Calculated properties

La2Co3Ge5 (#72) was studied in DFT (r2SCAN), where its number of 4s electrons per germanium atom in filled states equals 1.4, its occupied Ge 4s band centre relative to E_F equals -8.70 eV, its number of 4p electrons per germanium atom in filled states equals 2.8 and its occupied Ge 4p band centre relative to E_F equals -3.28 eV.

Within DFT (r2SCAN), RbSmO2 (#166) is found to have a number of 4p electrons per rubidium atom in filled states of 5.9, a band center ε_4p − E_VBM of occupied Rb states of -9.92 eV, a number of 5d electrons per samarium atom in filled states of 1.3, a band center ε_5d − E_VBM of occupied Sm states of -1.48 eV, a number of 2p electrons per oxygen atom in filled states of 5.0 and a band center ε_2p − E_VBM of occupied O states of -0.93 eV.

Within r2SCAN+U, Ba2Cu(AsO4)2 (#12) is found to have a number of 4p electrons per arsenic atom in filled states of 1.2, a band center ε_4p − E_VBM of occupied As states of -4.37 eV, a number of 2p electrons per oxygen atom in filled states of 5.1 and a band center ε_2p − E_VBM of occupied O states of -2.19 eV.

Ti3Pt4Sb4 (I-42m) was studied in DFT (r2SCAN), where its number of 5p electrons per antimony atom in filled states equals 3.6 and its band center ε_5p − E_VBM of occupied Sb states equals -3.34 eV.

Within r2SCAN+rVV10, CaGaBi2 (P4/mmm) is found to have a number of 4s electrons per gallium atom in filled states of 1.7, an occupied Ga 4s band centre relative to E_F of -5.28 eV, a number of 4p electrons per gallium atom in filled states of 1.9, a number of 6s electrons per bismuth atom in filled states of 1.8, an occupied Bi 6s band centre relative to E_F of -10.95 eV and a number of 6p electrons per bismuth atom in filled states of 3.5.

Within r2SCAN+rVV10, SrCa2InN (#123) is found to have a number of 5s electrons per indium atom in filled states of 1.6, an occupied In 5s band centre relative to E_F of -5.18 eV, a number of 5p electrons per indium atom in filled states of 3.1, an occupied In 5p band centre relative to E_F of -0.88 eV, a number of 2p electrons per nitrogen atom in filled states of 4.9 and an occupied N 2p band centre relative to E_F of -1.47 eV.

Ba2Ca2Bi2Se (#139) was studied in r2SCAN+rVV10, where its number of 4p electrons per selenium atom in filled states equals 5.4 and its band center ε_4p − E_VBM of occupied Se states equals -3.68 eV.

Within DFT (r2SCAN), FeCoGa2 (#139) is found to have a number of 4p electrons per gallium atom in filled states of 2.4 and an occupied Ga 4p band centre relative to E_F of -4.69 eV.

Within DFT (r2SCAN), NbFe (#166) is found to have a number of 4d electrons per niobium atom in filled states of 4.3, an occupied Nb 4d band centre relative to E_F of -2.13 eV, a number of 3d electrons per iron atom in filled states of 6.7 and an occupied Fe 3d band centre relative to E_F of -2.59 eV.

Within r2SCAN+rVV10, InRhBr6 (#5) is found to have a number of 5s electrons per indium atom in filled states of 1.0, a band center ε_5s − E_VBM of occupied In states of -6.07 eV, a number of 5p electrons per indium atom in filled states of 1.5, a number of 4d electrons per rhodium atom in filled states of 7.8, a band center ε_4d − E_VBM of occupied Rh states of -2.06 eV and a number of 4p electrons per bromine atom in filled states of 5.2.

Cs3YU2Se6 (#12) was studied in r2SCAN+rVV10, where its number of 4p electrons per selenium atom in filled states equals 4.8 and its band center ε_4p − E_VBM of occupied Se states equals -3.31 eV.

Within DFT (r2SCAN), La13Zn2 (#2) is found to have a number of 5d electrons per lanthanum atom in filled states of 2.3, an occupied La 5d band centre relative to E_F of -0.97 eV, a number of 4f electrons per lanthanum atom in filled states of 0.1, an occupied La 4f band centre relative to E_F of -0.63 eV, a number of 3d electrons per zinc atom in filled states of 9.9 and an occupied Zn 3d band centre relative to E_F of -7.13 eV.

Within DFT (r2SCAN), Ag2Sn (#12) is found to have a number of 4d electrons per silver atom in filled states of 9.8, an occupied Ag 4d band centre relative to E_F of -5.11 eV, a number of 5s electrons per tin atom in filled states of 1.7, an occupied Sn 5s band centre relative to E_F of -7.25 eV, a number of 5p electrons per tin atom in filled states of 3.0 and an occupied Sn 5p band centre relative to E_F of -3.40 eV.

TlAgUSe3 (Cmcm) was studied in r2SCAN+rVV10, where its number of 5f electrons per uranium atom in filled states equals 2.9 and its number of 4p electrons per selenium atom in filled states equals 4.5.

Pd2AuTe3 (#164) was studied in DFT (r2SCAN), where its number of 4d electrons per palladium atom in filled states equals 9.2, its occupied Pd 4d band centre relative to E_F equals -3.16 eV, its number of 5d electrons per gold atom in filled states equals 9.8, its occupied Au 5d band centre relative to E_F equals -3.50 eV, its number of 5s electrons per tellurium atom in filled states equals 1.8 and its occupied Te 5s band centre relative to E_F equals -11.40 eV.

Rb2NaPbCl5 (Cmc21) was studied in r2SCAN+rVV10, where its number of 4p electrons per rubidium atom in filled states equals 6.0, its band center ε_4p − E_VBM of occupied Rb states equals -8.72 eV, its number of 6s electrons per lead atom in filled states equals 2.0, its band center ε_6s − E_VBM of occupied Pb states equals -5.79 eV, its number of 6p electrons per lead atom in filled states equals 1.3 and its number of 3p electrons per chlorine atom in filled states equals 5.7.

Within DFT (r2SCAN), Ti4Mo2Si5 (#72) is found to have a number of 3d electrons per titanium atom in filled states of 3.0, an occupied Ti 3d band centre relative to E_F of -1.94 eV, a number of 4d electrons per molybdenum atom in filled states of 5.6, an occupied Mo 4d band centre relative to E_F of -2.75 eV, a number of 3p electrons per silicon atom in filled states of 2.9 and an occupied Si 3p band centre relative to E_F of -3.68 eV.

La2Ag3Au4 (#69) was studied in DFT (r2SCAN), where its number of 5d electrons per lanthanum atom in filled states equals 2.3, its occupied La 5d band centre relative to E_F equals -2.82 eV, its number of 4f electrons per lanthanum atom in filled states equals 0.2, its occupied La 4f band centre relative to E_F equals -2.83 eV, its number of 4d electrons per silver atom in filled states equals 9.8 and its occupied Ag 4d band centre relative to E_F equals -4.98 eV.

TiNbGaAl (Pmmm) was studied in DFT (r2SCAN), where its number of 4p electrons per gallium atom in filled states equals 2.4, its occupied Ga 4p band centre relative to E_F equals -3.32 eV, its number of 3p electrons per aluminum atom in filled states equals 2.2 and its occupied Al 3p band centre relative to E_F equals -3.44 eV.

Within r2SCAN+rVV10, C13H9CoNO5 (#74) is found to have a number of 2p electrons per carbon atom in filled states of 2.5, a band center ε_2p − E_VBM of occupied C states of -6.36 eV, a number of 2p electrons per oxygen atom in filled states of 4.7 and a band center ε_2p − E_VBM of occupied O states of -4.89 eV.

TaNbGaC (#186) was studied in DFT (r2SCAN), where its number of 4p electrons per gallium atom in filled states equals 2.2, its occupied Ga 4p band centre relative to E_F equals -3.27 eV, its number of 2p electrons per carbon atom in filled states equals 3.2 and its occupied C 2p band centre relative to E_F equals -5.08 eV.

Within DFT (r2SCAN), Ti2CoGa2 (#141) is found to have a number of 4p electrons per gallium atom in filled states of 2.5 and an occupied Ga 4p band centre relative to E_F of -3.24 eV.

Ca4Cu2Au5 (#10) was studied in DFT (r2SCAN), where its number of 3d electrons per copper atom in filled states equals 9.9, its occupied Cu 3d band centre relative to E_F equals -2.91 eV, its number of 5d electrons per gold atom in filled states equals 9.8 and its occupied Au 5d band centre relative to E_F equals -4.80 eV.

SrCaCuGe3 (#69) was studied in DFT (r2SCAN), where its number of 3d electrons per copper atom in filled states equals 9.8, its occupied Cu 3d band centre relative to E_F equals -3.36 eV, its number of 4s electrons per germanium atom in filled states equals 1.5, its occupied Ge 4s band centre relative to E_F equals -8.90 eV, its number of 4p electrons per germanium atom in filled states equals 3.4 and its occupied Ge 4p band centre relative to E_F equals -2.81 eV.

α-NH4B5O6(OH)4·2H2O was studied in r2SCAN+rVV10, where its number of 2p electrons per oxygen atom in filled states equals 4.9 and its band center ε_2p − E_VBM of occupied O states equals -2.78 eV.

SrPuGe (#129) was studied in DFT (r2SCAN), where its number of 6d electrons per plutonium atom in filled states equals 2.3, its occupied Pu 6d band centre relative to E_F equals -2.26 eV, its number of 5f electrons per plutonium atom in filled states equals 5.5, its occupied Pu 5f band centre relative to E_F equals -0.88 eV, its number of 4s electrons per germanium atom in filled states equals 1.4 and its occupied Ge 4s band centre relative to E_F equals -7.91 eV.

Within r2SCAN+rVV10, GaSbO3 (#148) is found to have a number of 5p electrons per antimony atom in filled states of 1.6, a band center ε_5p − E_VBM of occupied Sb states of -3.29 eV, a number of 2p electrons per oxygen atom in filled states of 5.0 and a band center ε_2p − E_VBM of occupied O states of -3.01 eV.

antiperovskite Mg3PN was studied in DFT (r2SCAN), where its number of 3p electrons per phosphorus atom in filled states equals 5.0, its band center ε_3p − E_VBM of occupied P states equals -1.99 eV, its number of 2p electrons per nitrogen atom in filled states equals 5.1 and its band center ε_2p − E_VBM of occupied N states equals -2.99 eV.

Within DFT (r2SCAN), Ba2PdAu4Ga3 (#115) is found to have a number of 4s electrons per gallium atom in filled states of 1.5, an occupied Ga 4s band centre relative to E_F of -6.15 eV, a number of 4p electrons per gallium atom in filled states of 2.5 and an occupied Ga 4p band centre relative to E_F of -2.93 eV.

Within DFT (r2SCAN), Cu2NiTi3S8 (#166) is found to have a number of 3d electrons per copper atom in filled states of 9.6, an occupied Cu 3d band centre relative to E_F of -2.35 eV, a number of 3d electrons per nickel atom in filled states of 8.5, an occupied Ni 3d band centre relative to E_F of -2.51 eV, a number of 3d electrons per titanium atom in filled states of 2.6 and an occupied Ti 3d band centre relative to E_F of -3.32 eV.

Within DFT (r2SCAN), Pd2SnSi (P21/m) is found to have a number of 3p electrons per silicon atom in filled states of 2.6 and an occupied Si 3p band centre relative to E_F of -4.05 eV.

Within DFT (r2SCAN), Hf3Ni4P4 (#71) is found to have a number of 5d electrons per hafnium atom in filled states of 3.3, an occupied Hf 5d band centre relative to E_F of -3.92 eV, a number of 3d electrons per nickel atom in filled states of 8.9, an occupied Ni 3d band centre relative to E_F of -2.68 eV, a number of 3p electrons per phosphorus atom in filled states of 3.8 and an occupied P 3p band centre relative to E_F of -5.39 eV.